compound & space group & system & functional & hydrogen adsorption energy in the random phase approximation [eV] \\
\hline
MnPdGe & P-62m & (10-11) surface & RPA, on RPBE's structures & -0.14 \\